ordered Ba<sub>1.5</sub>Ca<sub>0.5</sub>PbO<sub>3</sub> (space group P-3m1, trigonal) by r2SCAN shifted to the HSE06 gap → refractive index perpendicular to the c axis at 589 nm 2.20, refractive index n in the crystallographic c direction at λ = 589 nm 2.19
beta-Rb2CO3 (space group Pnma) by r2SCAN shifted to the HSE06 gap → n<sub>a</sub>(589 nm) 1.49, n (E ∥ b, λ = 589 nm) 1.58, refractive index n in the crystallographic c direction at λ = 589 nm 1.57